crystal, symmetry, case, functional, remark, result, experiment
hexagonal indium formate (C3H3InO6), No. 173, "O-site vacancy, site 6c at 0.15 0.54 0.93", DD-RSH-CAM, -, transition level (0/2+) above E_v 4.43 eV; transition level (0/2+) below E_c 5.50 eV, -
rhombohedral LaSAt, No. 166, -, r2SCAN+rVV10, -, valence-band separation E_v1 − E_v2 0.31 eV, -
orthorhombic strontium zinc oxysulfide (SrZnOS), No. 29, -, r2SCAN, -, hole effective mass along [100] 1.0 mₑ; hole effective mass along the b axis 1.8 mₑ; hole effective mass along the c axis 2.0 mₑ, -
cubic Nb6PtAl, No. 200, -, HSE06, -, density of states within about 0.2 eV of the Fermi energy 1.144 states/eV per atom, -
amorphous In54Ga46 oxide, -, -, r2SCAN, a learned potential made the glass, total dielectric constant (electronic + ionic) 14.407, -
Rb2CaCu3F12, C2/m, -, r2SCAN, -, Cu–F nearest-neighbor distance 1.86 Å; Ca–F nearest-neighbor distance 2.27 Å; Rb–F nearest-neighbor distance 2.82 Å, -
orthorhombic Ca2Co3NiSi4, No. 21, -, PBEsol, doubtful, density of states within about 0.2 eV of the Fermi energy 0.548 states/eV per atom, -
BeCdSn2As4, I-42m, -, r2SCAN+rVV10, -, energy above the hull (EAH) 10 meV per atom; cohesive energy (E_coh) 3.26 eV atom⁻¹; D_calc 5.53 g/cm3; DFT+SOC formation energy -0.206 eV atom⁻¹, -
monoclinic Ba6PdAg2Au, No. 14, -, r2SCAN, -, Ba 5p electron count per atom (filled states) 6.0; mean energy of the filled barium 5p states measured from the Fermi level -14.43 eV; Pd 4d electron count per atom (filled states) 9.7; mean energy of the filled palladium 4d states measured from the Fermi level -3.01 eV; Ag 4d electron count per atom (filled states) 9.9; mean energy of the filled silver 4d states measured from the Fermi level -4.78 eV, -
cuprostibite (dicopper antimonide), -, -, r2SCAN, -, shear modulus 40.2 GPa; modulus of elasticity 107 GPa; Poisson's ratio 0.33; D_calc 8.53 g/cm3; bulk modulus B 101 GPa; A^U 0.16, "Young's modulus 101 GPa (intermetallic grain in 70Bi-20Sb-10Cu solder, nanoindentation), density 8.42 g/cm³ (cuprostibite, calculated from cell, natural mineral, X-ray)"
orthorhombic BaTa6O16, No. 38, "P substitutional on O (site 4 of 10), 1 in 32", LDA, -, calculated max. energy gap near E_F 0.409 eV; calculated gap between the highest occupied and lowest unoccupied levels 0.409 eV, -
hexagonal Zr4AuSnC2, No. 187, -, HSE06, -, calculated band-gap energy 0.00 eV, -
orthorhombic YSn, No. 63, -, r2SCAN, -, bare plasma frequency ω_pl 3.26 eV; √⟨v_F²⟩ 4.88 ×10⁵ m/s; product of electrical resistivity ρ and carrier mean free path λ 23.8 ×10⁻¹⁶ Ω m²; plasma frequency along the direction where it is lowest 2.47 eV; largest principal value of ω_p 4.12 eV; best-axis ρλ 16.6 ×10⁻¹⁶ Ω m², -
monoclinic Ba3Ga10GeO20, No. 12, "(100) surface plane, terminated by 2 O over Ba, from the bulk band edges", HSE06, -, E_vac − E_CBM 1.79 eV, -
CaUO4, R-3m, electrons, HSE06 + SOC, "The electrons are so heavy that they may hop rather than move in bands, which the calculation assumes", thermopower at 300 K for a doping level of 1e+18 cm⁻³ -809 μV K⁻¹; thermopower at 300 K for a doping level of 1e+19 cm⁻³ -611 μV K⁻¹; thermopower at 300 K for a doping level of 1e+20 cm⁻³ -412 μV K⁻¹; thermopower at 300 K for a doping level of 1e+21 cm⁻³ -216 μV K⁻¹, -
SrHfSi2O7, C2, -, r2SCAN, -, maximum longitudinal piezoelectric stress coefficient 0.71 C/m2; highest longitudinal piezoelectric charge constant d 3.6 pC/N; maximum shear piezoelectric coefficient d 9.7 pC/N; hydrostatic d coefficient magnitude 1.4 pC/N; maximum longitudinal piezoelectric voltage coefficient 36.6 mV m/N; maximum k_t² 2.2 %, -